DFT results

According to DFT-r2SCAN, Cu3SbS2 (C2/m) has a worst-axis resistivity scaling figure of merit ρ0 × λ of 41.3 ×10⁻¹⁶ Ω m².

At the r²SCAN+rVV10 level, Sr2MnGaSe5 (No. 36) shows a worst-axis resistivity scaling figure of merit ρ0 × λ of 91.1 ×10⁻¹⁶ Ω m² and a transport spin polarization of 100 %.